Q: What does r2SCANh give for SrGa2O4 [P21/c]?
A: The cell volume is 799.1 Å³ and the number of atoms in the cell is 56.

Q: What does PBE give for trigonal ScLaAl₂O₆ [P3̄m1, #164]?
A: The cell volume is 121.2 Å³ and the number of atoms in the cell is 10.

Q: What does MACE-MPA-0 (machine-learned potential) give for tetragonal CsBe₄As₃ [P4/mmm, #123]?
A: The cell volume is 151.6 Å³, the number of atoms in the cell is 8 and the volume per atom is 18.95 Å³.

Task: estimate the PET-OMAD-S (machine-learned potential) result for tetragonal KCsMg₂As₂ [P4mm, #99].
Answer: cell volume 171.8 Å³ and number of atoms in the cell 6

Q: What does r2SCAN give for monoclinic CoNi [C2/m, #12]?
A: The cell volume is 84.88 Å³, the number of formula units Z is 4 and the volume per atom is 10.61 Å³.

Task: estimate the PBEsol result for orthorhombic PtAu₅ [Cmmm, #65].
Answer: cell volume (Z = 2) 199.7 Å³

Task: estimate the PET-MAD-S 1.6+D3(BJ) (machine-learned potential) result for 3C-SiC [F-43m].
Answer: cell volume 81.89 Å³ and number of atoms in the cell 8

Q: What does PBEsol give for orthorhombic Cd₅S₂Te₃ [Imm2, #44]?
A: The cell volume is 599.6 Å³ and the number of atoms in the cell is 20.

Task: estimate the HSE06 result for monoclinic Pd₅In [C2/m, #12].
Answer: cell volume 187.4 Å³, number of atoms in the cell 12 and volume per atom 15.61 Å³

Q: What does r2SCAN give for monoclinic HgWO₃F₂ [P2₁/m, #11]?
A: The cell volume is 214.1 Å³ and the number of atoms in the cell is 14.

Task: estimate the PBE0 result for tetragonal Li₂AgF₆ [P4₂/mnm, #136].
Answer: cell volume 207.0 Å³, number of formula units Z 2 and volume per atom 11.50 Å³

Q: What does r2SCANh give for orthorhombic ThNH [Pnma, #62]?
A: The cell volume is 179.4 Å³, the number of atoms in the cell is 12 and the volume per atom is 14.95 Å³.